Computed values

hybrid DFT (HSE06) gives SrH2CdO2Cl2 [P3m1] (remark: without LO-TO splitting) a highest zone-center phonon frequency of 3818 cm⁻¹. DFT (r2SCAN) gives BiMgRuO6 [P-31c] (at 600 K) a frequency below which heat is carried in 100 nm grains (50%) of 81 cm-1 and a frequency below which heat is carried in 100 nm grains (90%) of 238 cm-1.